Simulation summary

r2SCAN+rVV10 gives P-4m2 InGaP2(112) [zincblende (110)] on Fm-3m Rb2Se(110) a work of separation per unit area of 0.719 J/m², a smallest cross-interface atomic separation of 2.64 Å and an interfacial dipole of 2.35 eV.
r2SCAN gives ZrPt6In [P4/mmm] a zirconium electric field gradient (Vzz) of -0.31 ×10²¹ V/m², an asymmetry parameter of the electric field gradient at Zr of 0.00, a magnitude of CQ(Zr) of 1.31 MHz, a Zr NQR frequency ν_NQR (highest line) of 0.394 MHz, an indium electric field gradient (Vzz) of 1.64 ×10²¹ V/m² and an asymmetry parameter of the electric field gradient at In of 0.00.
r2SCAN with HSE06 band edges predicts that GdSi on AlP(001) (remark: this method failed a lab check: a barrier's change between two contacts on one III–V crystal; this method failed a lab check: a barrier's change between two nitrides or other such compounds on Si or Ge; 4f levels left out) has an n-type barrier height of 0.250 eV and a p-type barrier height of 2.01 eV.
r2SCAN predicts that Y3Pd4Ge4 [Immm] has a mean Bader atomic volume of yttrium of 15.2 Å3, a mean Bader atomic volume of palladium of 19.7 Å3 and a mean Bader atomic volume of germanium of 20.2 Å3.
r2SCAN predicts that CuInGa5 [P4/mmm] has an unscreened Drude plasma energy of 9.30 eV, a minimum unscreened plasma energy over polarizations of 9.19 eV, a lowest plasmon energy of 13.29 eV, a −ε1/ε2 at 633 nm of 1.6, a solar-weighted absorptance of an optically thick sample of 12 % and a visible light transmission (VLT) through a 10 nm film of 10 %.
r2SCAN+rVV10 shifted to the HSE06 gap predicts that C18H6Ag2N14 [P2_1/c] has a refractive index in the long-wavelength limit of 1.95, a high-frequency relative permittivity of 3.82, an index of refraction n for 589 nm light of 1.80, a long-wavelength Δn of 0.464, a Δn(589 nm) of 0.428 and a photon energy at which the direct absorption coefficient reaches 1 μm⁻¹ of 1.91 eV.
r2SCAN gives the (001) facet of LaY3O6 [C2] (outermost layer LaO2, subsurface YO, from the bulk band edges) a surface EA of 0.75 eV.
r2SCAN gives Ca4Zn3Sn [R-3m] an average net Bader charge per Ca atom of 1.31 e, an average net Bader charge per Zn atom of -1.14 e and an average net Bader charge per Sn atom of -1.80 e.
r2SCAN gives Sr2Pt5Ga4 [Fmmm] an unscreened plasma frequency of 3.50 eV, an RMS Fermi velocity of 5.57 ×10⁵ m/s, a product of electrical resistivity ρ and carrier mean free path λ of 24.3 ×10⁻¹⁶ Ω m², a minimum plasma frequency of 2.21 eV, a ħω_p (max) of 4.77 eV and a product of bulk resistivity and mean free path (ρ0λ) along the optimal axis of 14.1 ×10⁻¹⁶ Ω m².
r2SCAN predicts that Zr4RhCu [Cmmm] has a formation energy of -0.36 eV/atom.
LDA (VWN) gives Pd3TeS2Se3 [P3m1] an average DOS within approximately ±0.2 eV of the Fermi level of 0.461 states/eV per atom.
r2SCAN predicts that YPd2Ga3 [Cmcm] has a maximum ρλ over the transport axes of 18.5 ×10⁻¹⁶ Ω m².
r2SCAN+rVV10 predicts that MnInSn2Se5 [Cmc2_1] has a manganese electric field gradient (Vzz) of 1.17 ×10²¹ V/m², an asymmetry parameter of the electric field gradient at Mn of 0.43, a magnitude of CQ(Mn) of 9.35 MHz, a Mn NQR frequency ν_NQR (highest line) of 2.71 MHz, an indium electric field gradient (Vzz) of -3.86 ×10²¹ V/m² and an asymmetry parameter of the electric field gradient at In of 0.19.
r2SCAN gives a neutral vacant Cd site in ordered Mg0.4Cd0.2Zn0.4S [Cmc2_1] a M_tot(with vacancy) − M_tot(pristine) of 0.00 μ_B.
r2SCAN+U predicts that Rb2Sr2NpO6 [C2/m] has an E_hull of 15 meV per atom and a volumetric mass density of 5.12 g/cm^3.
r2SCAN + spin-orbit coupling gives C6H9BrN2O6P2 [P-1] a magnitude of the valence-band spin splitting of 0.00 meV, a linear spin-splitting coefficient for holes of 0.00 eV Å, a conduction-band spin splitting Δc of 0.00 meV and a SOC-induced spin-splitting parameter α (conduction band) of 0.00 eV Å.